Nb6AlSn (Pm-3, No. 200)
functional: r2SCAN
conventional cell volume (Z = 1): 144.0 Å³
volume per atom: 17.99 Å³

Sc2InAlO6 (R3, No. 146)
functional: r2SCAN
unit cell volume (hexagonal axes): 332.4 Å³
number of atoms in the cell: 30

La3YO6 (Cm)
functional: r2SCAN
unit cell volume: 969.0 Å³
number of formula units Z: 6
volume per atom: 16.15 Å³

Rb2GeP2 (Ibam, No. 72)
functional: r2SCAN+rVV10
unit cell volume (20 atoms): 608.2 Å³
volume per atom: 30.41 Å³

K3NaMoWO8 (P3m1)
functional: MACE-MPA-0 (machine-learned potential)
unit cell volume: 260.4 Å³
number of atoms in the cell: 14

zincite (ZnO)
functional: PBEsol+D3
volume of the unit cell: 46.34 Å³
number of atoms in the cell: 4
volume per atom: 11.59 Å³

VNbC2 (P-6m2, No. 187)
functional: MACE-MPA-0 (machine-learned potential)
volume of the unit cell: 48.62 Å³
number of atoms in the cell: 4
volume per atom: 12.15 Å³

SrFe2Se4 (I4/m)
functional: PBEsol
volume of the conventional unit cell: 296.5 Å³
number of atoms in the cell: 14

Y6PdBr10 (P-1)
functional: r2SCAN+rVV10
cell volume (17 atoms): 523.4 Å³

ZnGeN2 (C222, No. 21)
functional: HSE06
unit-cell volume (Z = 6): 271.7 Å³

Rb2Zn3S4 (Ibam, No. 72)
functional: HSE06
volume of the conventional unit cell: 884.5 Å³
number of atoms in the cell: 36
volume per atom: 24.57 Å³

Ba2Fe2O5 (P2_1/m, No. 11)
functional: r2SCAN+U
cell volume V: 328.0 Å³
number of formula units Z: 2
volume per atom: 18.22 Å³

Zr2NbRu5B2 (P4/mbm, No. 127)
functional: r2SCAN
unit cell volume: 276.2 Å³
number of formula units Z: 2

NaY(O2)2 (Fddd, No. 70)
functional: HSE06
volume of the unit cell (48 atoms): 599.0 Å³

Ba2ZnGe (P21/m)
functional: r2SCAN
volume of the conventional unit cell (Z = 2): 278.3 Å³

B8AsP3Sb4 (C2, No. 5)
functional: PBEsol
volume of the unit cell: 469.4 Å³
number of atoms in the cell: 32
volume per atom: 14.67 Å³

SnS2 (R-3m)
functional: r2SCAN+rVV10
conventional cell volume (hexagonal axes, 27 atoms): 623.4 Å³
volume per atom: 23.09 Å³

ScAl (P21/m)
functional: HSE06
cell volume V (Z = 2): 80.97 Å³
volume per atom: 20.24 Å³

TaSiP2 (Amm2, No. 38)
functional: HSE06
volume of the unit cell: 124.3 Å³
number of formula units Z: 2
volume per atom: 15.54 Å³

Y3InO6 (R-3, No. 148)
functional: r2SCAN
unit cell volume (hexagonal axes, Z = 6): 868.2 Å³

RbLiPbO3 (P2_1/m, No. 11)
functional: r2SCAN+rVV10
cell volume V (12 atoms): 184.0 Å³

Y2ScInAlN5 (Imm2, No. 44)
functional: SevenNet-l3i5 (machine-learned potential)
unit cell volume: 254.0 Å³
number of formula units Z: 2
volume per atom: 12.70 Å³

In2AlGaSbAs3 (Cm)
functional: r2SCAN
unit cell volume: 433.3 Å³
number of formula units Z: 2
volume per atom: 27.08 Å³

V6NiPt (Pm-3)
functional: PET-OMat-S (machine-learned potential)
unit cell volume (Z = 1): 106.9 Å³

lorandite (TlAsS2)
functional: optB88-vdW
volume of the conventional unit cell: 854.4 Å³
number of formula units Z: 8

TaNbCo4 (P-6m2, No. 187)
functional: MACE-MPA-0 (machine-learned potential)
volume of the conventional unit cell (12 atoms): 153.7 Å³

Mg3ZnTe4 (P-4m2, No. 115)
functional: LDA
unit-cell volume: 248.7 Å³
number of atoms in the cell: 8

CuGa3P2Se2 (P-4m2, No. 115)
functional: HSE06
volume of the unit cell (Z = 1): 170.0 Å³

HfSiO4 (Cmmm, No. 65)
functional: LDA
volume of the conventional unit cell (Z = 2): 118.6 Å³

PdCrTe4 (P2/m, No. 10)
functional: rev-vdW-DF2
volume of the conventional unit cell (6 atoms): 151.7 Å³

BaNi2Sn2 (C2/m)
functional: r2SCAN
unit cell volume: 233.5 Å³
number of formula units Z: 2
volume per atom: 23.35 Å³

CsKP4O11 (C2, No. 5)
functional: r2SCAN
unit-cell volume: 668.4 Å³
number of atoms in the cell: 34